| formula | symmetry | theory | computed Eg (direct) [eV] | computed band gap in the presence of spin-orbit coupling [eV] | calculated density [g/cm3] | formation energy with respect to competing phases [meV atom⁻¹] |
|---|---|---|---|---|---|---|
| lutetium chromium oxide LuCrO4 | #141 | r2SCANh | 1.58 | 1.27 | 6.42 | -14 |